Computed values

When Sc2 W1 in P4/nmm is calculated with DFT-r2SCAN (remark: the magnetic order is undecided), the magnetic moment is 1.60 μB/formula unit.